{"compound": "ScPtSi2", "space_group": "Pnma", "method": "DFT (r2SCAN)", "states at the Fermi level per eV per atom of its element (Sc 3d)": 0.57, "states at the Fermi level per eV per atom of its element (Pt 5d)": 0.20, "states at the Fermi level per eV per atom of its element (Si 3p)": 0.27}
{"compound": "Sr2Mg4Zn3Ga", "space_group": "P-4m2", "method": "DFT (r2SCAN)", "electrons per atom (filled shells, Zn 3d)": 10, "band centre from the Fermi level (filled shells, Zn 3d) [eV]": -7.35, "electrons per atom (filled shells, Ga 4s)": 1.7, "band centre from the Fermi level (filled shells, Ga 4s) [eV]": -5.99, "electrons per atom (filled shells, Ga 4p)": 3.6, "band centre from the Fermi level (filled shells, Ga 4p) [eV]": -1.81}
{"compound": "YPt3B", "space_group": "P4mm", "method": "DFT (r2SCAN)", "interband ε2 (0.5 eV)": 11, "interband ε2 (0.75 eV)": 29, "interband ε2 (1 eV)": 30, "interband ε2 (1.25 eV)": 29, "interband ε2 (1.5 eV)": 34, "interband ε2 (2 eV)": 35}
{"compound": "Mg2Mo4Ni5Rh", "space_group": "I4/mmm", "method": "MACE-MPA-0 (machine-learned potential)", "shear modulus (Hill average) [GPa]": 74.20, "Young's modulus (Hill average) [GPa]": 192.0, "highest zone-centre vibration of the computed cell [cm⁻¹]": 347.1, "energy of mixing from MgMo2Rh3 and MgMo2Ni3 in the P4/mmm structure [meV/atom]": 12.18, "Poisson's ratio (Hill average)": 0.294, "longitudinal speed of sound in a polycrystal [km/s]": 5.477}
{"compound": "Cs2Cu3VF12", "space_group": "Cm", "method": "r2SCAN+U", "formation energy [eV/atom]": -2.54}
{"compound": "SrFe(CO3)2", "space_group": "P-1", "method": "r2SCAN+U", "magnetic moment [μB/atom]": 0.00}
{"compound": "LaTaN3", "space_group": "Cm", "method": "DFT (r2SCAN)", "strongest Raman line [cm-1]": 180, "strongest Raman line percent of area": 14, "strongest Raman line efficiency [×10⁻⁹ per cm per sr]": 2100, "total Raman efficiency [×10⁻⁹ per cm per sr]": 15000, "mean electronic permittivity": 8.93}
{"compound": "C14 MoBe2", "space_group": "P63/mmc", "method": "DFT (r2SCAN)", "remark": "metallic, and in good metals electrons carry most of the heat", "electronic thermal conductivity by Wiedemann Franz at 300 K [W/(m K)]": 30, "bulk over shear modulus": 1.26, "longitudinal sound speed [km/s]": 8.33, "transverse sound speed [km/s]": 5.17, "mean sound speed [km/s]": 5.70, "Debye temperature [K]": 778, "minimum lattice thermal conductivity [W/(m K)]": 2.2}
{"compound": "Au2AgGa2", "space_group": "P-3m1", "method": "DFT (PBEsol)", "remark": "without LO-TO splitting", "highest zone-center phonon [cm-1]": 181}
{"compound": "Co9S8", "space_group": "Fm-3m", "method": "DFT (r2SCAN)", "remark": "the magnetic order is undecided", "magnetic moment [μB/atom]": 0.00}
{"compound": "Ba3CeZrS6", "space_group": "R-3c", "method": "r2SCAN+rVV10", "magnetic moment [μB/atom]": 0.00}
{"compound": "Ni2RuPd", "space_group": "P4/mmm", "method": "DFT (r2SCAN)", "colour CIELAB (L*)": 90, "colour CIELAB (a*)": 1, "colour CIELAB (b*)": 2, "colour CIELAB (C*)": 2}